Computed values

Within DFT (r2SCAN), FeGeF6 (#148) is found to have a unit cell volume (hexagonal axes) of 291.6 Å³, a number of formula units Z of 3 and a volume per atom of 12.15 Å³.
Within DFT (PBEsol), Ta4Cu3 (#191) is found to have a unit-cell volume of 104.2 Å³, a number of formula units Z of 1 and a volume per atom of 14.88 Å³.
Within PET-MAD-S 1.6+D3(BJ) (machine-learned potential), Sn3S4Se2 (C2/m) is found to have a conventional cell volume of 432.8 Å³ and a number of atoms in the cell of 18.
Within r2SCAN+rVV10, NaWO3(OH)·H2O (#4) is found to have a cell volume V of 197.8 Å³, a number of formula units Z of 2 and a volume per atom of 9.890 Å³.
AgCa2AlTe4 (#121) was studied in r2SCAN+rVV10, where its unit-cell volume (16 atoms) equals 586.0 Å³ and its volume per atom equals 36.62 Å³.
Within r2SCAN+U, Mn3O5(OH) (#8) is found to have a cell volume V of 185.4 Å³ and a number of atoms in the cell of 20.
Within DFT (r2SCAN), AgAl5 (#164) is found to have a volume of the unit cell of 96.90 Å³ and a number of formula units Z of 1.
GeSb4Se4 (P-3m1) was studied in DFT (LDA), where its volume of the unit cell equals 230.2 Å³ and its number of formula units Z equals 1.
Nb3W4Mo (#123) was studied in DFT (r2SCAN), where its cell volume (8 atoms) equals 132.4 Å³.
Within B3LYP, Ca7PbZn24O32 (P1) is found to have a cell volume (Z = 1) of 872.3 Å³.
Within DFT (r2SCAN), FeRhPdZn (#216) is found to have a volume of the unit cell (16 atoms) of 217.2 Å³.
SnO2 (#182) was studied in PET-OMat-S (machine-learned potential), where its unit cell volume (12 atoms) equals 296.5 Å³.
Within MS0, rock-salt ZrC is found to have a volume of the unit cell (8 atoms) of 104.3 Å³.
Ta3Hg (#223) was studied in rev-vdW-DF2, where its unit cell volume equals 146.5 Å³ and its number of atoms in the cell equals 8.
Within hybrid DFT (HSE06), La2MgTiO6 (#14) is found to have a volume of the conventional unit cell (20 atoms) of 243.0 Å³.
GeHfO4 (F-43m) was studied in DFT (PBE), where its volume of the conventional unit cell equals 609.4 Å³, its number of formula units Z equals 4 and its volume per atom equals 25.39 Å³.